Simulation summary

According to r2SCAN, orthorhombic Ti$_{13}$Nb$_3$ (space group Amm2) has a ΔE$_{hull}$ of 65 meV/atom, a crystal binding energy relative to isolated atoms of 4.95 eV per atom, a DOS(E$_F$) of 1.20 per eV per atom, a bare electronic specific heat coefficient γ of 45.4 mJ/(mol K²) and a crystallographic density D$_x$ of 5.29 g cm⁻³.
According to r2SCAN, monoclinic Ag$_5$F$_8$ (space group C2/m) has a ΔE$_{hull}$ of 55 meV/atom, a crystal binding energy relative to isolated atoms of 2.87 eV per atom, a DOS(E$_F$) of 0.23 per eV per atom, a bare electronic specific heat coefficient γ of 7.0 mJ/(mol K²) and a crystallographic density D$_x$ of 5.73 g cm⁻³.
At the r2SCAN level, SrCaGaSi (space group Amm2) shows a ΔE$_{hull}$ of 24 meV/atom, a crystal binding energy relative to isolated atoms of 3.41 eV per atom, a DOS(E$_F$) of 0.31 per eV per atom, a bare electronic specific heat coefficient γ of 2.92 mJ/(mol K²) and a crystallographic density D$_x$ of 3.43 g cm⁻³.
According to r2SCAN+rVV10, hexagonal Ba$_2$Sr$_3$Bi$_3$ (space group P6$_3$/mcm) has a ΔE$_{hull}$ of 17 meV/atom, a crystal binding energy relative to isolated atoms of 3.34 eV per atom, a DOS(E$_F$) of 0.13 per eV per atom, a bare electronic specific heat coefficient γ of 2.40 mJ/(mol K²), a crystallographic density D$_x$ of 5.92 g cm⁻³ and a formation energy with SOC of -1.084 eV per atom.
At the r2SCAN level, hexagonal Nb$_2$PdAl$_3$ (space group P6$_3$/mmc) shows a ΔE$_{hull}$ of 0.0 meV/atom, a crystal binding energy relative to isolated atoms of 5.26 eV per atom, a DOS(E$_F$) of 0.24 per eV per atom, a bare electronic specific heat coefficient γ of 3.30 mJ/(mol K²) and a crystallographic density D$_x$ of 6.62 g cm⁻³.
At the r2SCAN level, tetragonal MoMn$_2$Pt$_9$ (space group P4/mmm) shows a ΔE$_{hull}$ of 8 meV/atom, a crystal binding energy relative to isolated atoms of 5.71 eV per atom, a DOS(E$_F$) of 0.70 per eV per atom, a bare electronic specific heat coefficient γ of 19.9 mJ/(mol K²), a crystallographic density D$_x$ of 17.99 g cm⁻³ and a formation energy with SOC of -0.422 eV per atom.
According to r2SCAN, monoclinic Mg$_2$CuAuBi$_2$ (space group Pm) has a ΔE$_{hull}$ of 45 meV/atom, a crystal binding energy relative to isolated atoms of 2.80 eV per atom, a DOS(E$_F$) of 0.15 per eV per atom, a bare electronic specific heat coefficient γ of 2.16 mJ/(mol K²), a crystallographic density D$_x$ of 8.75 g cm⁻³ and a formation energy with SOC of -0.228 eV per atom.
At the r2SCAN level, La2Cu7In3 (space group P2/m) shows a ΔE$_{hull}$ of 44 meV/atom, a crystal binding energy relative to isolated atoms of 3.79 eV per atom, a DOS(E$_F$) of 0.48 per eV per atom, a bare electronic specific heat coefficient γ of 13.6 mJ/(mol K²) and a crystallographic density D$_x$ of 8.06 g cm⁻³.